Computed values

1. orthorhombic In2GaP2As (Immm), at p = 10 GPa: r²SCAN V/N 18.3 A^3/atom
2. rhombohedral ScZrC2 (R-3m): r²SCAN V/N 13.0 A^3/atom